First-principles data

Task: estimate the r2SCAN result for ZrNi4As2 (P42/mnm).
Answer: unit cell volume 184.1 Å³ and number of atoms in the cell 14

Task: estimate the SCAN+rVV10 result for BaSrPd2Ga2 (#164).
Answer: conventional cell volume 151.7 Å³ and number of formula units Z 1

Q: What does PBE give for Ca2TaTiO6 (#225)?
A: The volume of the conventional unit cell (Z = 4) is 496.3 Å³ and the volume per atom is 12.41 Å³.

Task: estimate the optB86b-vdW result for MgBe2Se2S (#9).
Answer: cell volume V (Z = 4) 454.6 Å³ and volume per atom 18.94 Å³

Task: estimate the r2SCAN result for K2NiP (Cmcm).
Answer: cell volume V (Z = 4) 406.7 Å³

Task: estimate the r2SCAN result for Ca3Zn2Ge2 (C2/m).
Answer: unit-cell volume (Z = 2) 325.6 Å³

Task: estimate the OFR2 result for A15 Nb3In.
Answer: cell volume V (8 atoms) 146.7 Å³ and volume per atom 18.34 Å³

Q: What does r²SCAN+U give for MnPtF6 (R-3)?
A: The volume of the conventional unit cell (hexagonal axes, Z = 3) is 317.3 Å³.

Q: What does PBE+D4 give for LiAuSe2 (#15)?
A: The unit cell volume is 324.2 Å³ and the number of formula units Z is 4.

Q: What does HSE06+D3 give for LaMg2I7 (#11)?
A: The conventional cell volume (Z = 2) is 699.2 Å³ and the volume per atom is 34.96 Å³.

Task: estimate the r²SCAN+D3(BJ)-ATM result for Sc3P2 (#62).
Answer: volume of the conventional unit cell 373.0 Å³ and number of formula units Z 4

Q: What does vdW-DF give for AgBiF4 (#141)?
A: The unit cell volume (24 atoms) is 400.3 Å³.